First-principles data

| crystal | symmetry | method | calculated SOC-corrected band gap [eV] |
|---|---|---|---|
| Ba2Pt4InAs3 | No. 115 | r2SCAN meta-GGA | 0.00 |